First-principles data

* CaCuN (P42/mmc), Si on N's site: r2SCAN with HSE06 band edges (remark: further charges may be stable) transition level ε(0/-1) measured from the VBM 1.09 eV, transition level ε(0/-1) measured down from the CBM 0.30 eV